Calculated properties

compound & symmetry & functional & result \\
\hline
Ag2CuSnS4 & I-4, tetragonal & SevenNet-l3i5 (machine-learned potential) & unit cell volume (Z = 2) 368.8 Å³ \\
CuGaSiSe4 & I-4 & hybrid DFT (HSE06) & unit cell volume (14 atoms) 322.3 Å³ \\
NaCl-type ScSb & - & DFT (PBEsol) & unit cell volume 195.5 Å³; number of formula units Z 4 \\
K2NaAlH6 & Fm-3m, cubic & DFT (LDA) & unit cell volume (Z = 4) 465.8 Å³ \\
VP4 & C2/c, monoclinic & DFT (r2SCAN) & unit cell volume (Z = 4) 314.9 Å³; volume per atom 15.74 Å³ \\
Y3MnO6 & Cmc21, orthorhombic & PBE+U & unit cell volume (40 atoms) 534.8 Å³; volume per atom 13.37 Å³ \\
TiW7C & P4/mmm, tetragonal & DFT (r2SCAN) & unit cell volume (9 atoms) 134.4 Å³; volume per atom 14.93 Å³ \\
ThMg2Si2 & P-3m1, trigonal & DFT (r2SCAN) & unit cell volume 118.7 Å³; number of atoms in the cell 5; volume per atom 23.74 Å³ \\